crystal & space group & case & theory & remark & result \\
\hline
Lu$_2$S$_2$Te & #71 & (010)-oriented surface, 5.2 Å thick & HSE06 & - & E$_{vac}$ − E$_{CBM}$ 2.91 eV \\
AlN & #160 & - & r2SCAN & - & maximum longitudinal piezoelectric modulus e 0.90 C m⁻²; maximum longitudinal piezoelectric strain constant 2.5 pC/N; largest piezoelectric shear constant d 3.4 pC/N; absolute value of the hydrostatic piezoelectric charge coefficient 0.2 pC/N; maximum longitudinal piezoelectric voltage coefficient 32.0 mV m/N; largest squared thickness coupling factor 2.4 % \\
ScAlB$_3$ & #63 & - & r2SCAN & metallic, and in good metals electrons carry most of the heat & B/G ratio 1.01; longitudinal acoustic velocity 11.2 km/s; shear sound velocity 7.30 km/s; average speed of sound 8.00 km/s; T$_D$ 1109 K; lower limit of lattice thermal conductivity 3.1 W m⁻¹ K⁻¹ \\
RaBa(O$_2$)$_2$ & #129 & (001)-oriented surface & r2SCAN+rVV10 & - & surface semilocal IP 4.36 eV; surface electron affinity χ from a semilocal functional 1.63 eV \\
Cs2MnBr2Cl4 & I4/mmm & - & r2SCAN+U+rVV10 shifted to the HSE06 gap & - & n(0) 2.06; optical permittivity ε$_{opt}$ 4.25; refractive index at a wavelength of 589 nm 2.74; birefringence Δn at long wavelengths 0.169; Δn(589 nm) 0.814; threshold energy for direct absorption of 1 per micrometer 1.84 eV \\
MoMnCo & #74 & - & r2SCAN & metallic, and in good metals electrons carry most of the heat & B/G ratio 1.48; longitudinal acoustic velocity 6.67 km/s; shear sound velocity 3.98 km/s; average speed of sound 4.40 km/s; T$_D$ 564 K; lower limit of lattice thermal conductivity 1.5 W m⁻¹ K⁻¹ \\
MnCoGe & P3m1 & at 600 K & r2SCAN & - & Λ$_{median}$ of heat-carrying phonons 5.0 nm; thermal-conductivity-weighted median phonon group velocity 2.7 km/s; median phonon lifetime (heat-carrying modes) 1.7 ps \\
YWB$_4$ & #55 & (010)-oriented surface, outermost layer B, subsurface B and Y, from the bulk band edges & r2SCAN & - & surface ionization potential 4.45 eV \\